Calculated properties

Task: estimate the AM05 result for titanium(IV) oxide (TiO2) (space group I41/amd, #141).
Answer: ΔE (vs. P63/mmc phase) 0.16 meV/atom